DFT results

Crystal, Symmetry, Method, Cell volume [Å³], Number of formula units Z
PbSi, I-4m2, SCAN, 95.23, 2
Ca2Eu(BO3)2, C2/c, r²SCAN, 535.9, 4